Calculated properties

| Formula | Symmetry | Method | Remark | Magnetic moment [μB per formula unit] |
|---|---|---|---|---|
| Fe2CoPd2Ni | Amm2 | GGA-PBE | another spin order may be lower | 8.94 |